DFT results

Sc2(CO3)3 (space group I213), p-type carriers | HSE06 + spin-orbit coupling (remark: The holes are so heavy that they may hop rather than move in bands, which the calculation assumes) | S (900 K, doping 1e+18 cm⁻³): 899 μV/K | S (900 K, doping 1e+19 cm⁻³): 700 μV/K | S (900 K, doping 1e+20 cm⁻³): 502 μV/K | S (900 K, doping 1e+21 cm⁻³): 303 μV/K
Ge4TeSe3 (space group R3m), holes | r2SCAN + spin-orbit coupling (remark: The undoped crystal's own electrons and holes change the coefficient by 10 μV/K or more up to 10¹⁸ per cm³ at 300 K, up to 10¹⁹ at 600 K and up to 10²⁰ at 900 K, and the second set's often at heavier doping and lower temperature too. Those values hang on the gap, and on giving electrons and holes the same relaxation time. r2SCAN usually makes a gap too narrow. HSE06 gives these bands a gap of 0.21 eV) | S (900 K, doping 1e+18 cm⁻³): 2 μV/K | S (900 K, doping 1e+19 cm⁻³): 46 μV/K | S (900 K, doping 1e+20 cm⁻³): 207 μV/K | S (900 K, doping 1e+21 cm⁻³): 94 μV/K
Sr3CaF8 (space group I4/mmm), electrons | HSE06 + spin-orbit coupling | S (900 K, doping 1e+18 cm⁻³): -556 μV/K | S (900 K, doping 1e+19 cm⁻³): -359 μV/K | S (900 K, doping 1e+20 cm⁻³): -173 μV/K
CdIn2GeN4 (space group I-42m), conduction electrons | r2SCAN + spin-orbit coupling (remark: The undoped crystal's own electrons and holes change the coefficient by 10 μV/K or more up to 10¹⁸ per cm³ at 600 K and up to 10¹⁸ at 900 K, and the second set's often at heavier doping and lower temperature too. Those values hang on the gap, and on giving electrons and holes the same relaxation time. r2SCAN usually makes a gap too narrow. HSE06 gives these bands a gap of 1.16 eV) | S (900 K, doping 1e+18 cm⁻³): -185 μV/K | S (900 K, doping 1e+19 cm⁻³): -146 μV/K
SrCa3Te4 (space group Cmmm), p-type carriers | r2SCAN + spin-orbit coupling | S (900 K, doping 1e+18 cm⁻³): 601 μV/K | S (900 K, doping 1e+19 cm⁻³): 403 μV/K | S (900 K, doping 1e+20 cm⁻³): 214 μV/K | S (900 K, doping 1e+21 cm⁻³): 73 μV/K
Cu2HgSiS4 (space group Pmn21), electrons | r2SCAN + spin-orbit coupling (remark: The undoped crystal's own electrons and holes change the coefficient by 10 μV/K or more up to 10¹⁸ per cm³ at 900 K, and the second set's often at heavier doping and lower temperature too. Those values hang on the gap, and on giving electrons and holes the same relaxation time. r2SCAN usually makes a gap too narrow. HSE06 gives these bands a gap of 1.64 eV) | S (900 K, doping 1e+18 cm⁻³): -373 μV/K | S (900 K, doping 1e+19 cm⁻³): -275 μV/K | S (900 K, doping 1e+20 cm⁻³): -132 μV/K
CuP10 (space group P-1), electrons | HSE06 + spin-orbit coupling | S (900 K, doping 1e+18 cm⁻³): -666 μV/K | S (900 K, doping 1e+19 cm⁻³): -468 μV/K | S (900 K, doping 1e+20 cm⁻³): -272 μV/K | S (900 K, doping 1e+21 cm⁻³): -91 μV/K
Bi2O2S (space group Pnnm), p-type carriers | HSE06 + spin-orbit coupling | S (900 K, doping 1e+18 cm⁻³): 787 μV/K | S (900 K, doping 1e+19 cm⁻³): 598 μV/K | S (900 K, doping 1e+20 cm⁻³): 402 μV/K | S (900 K, doping 1e+21 cm⁻³): 224 μV/K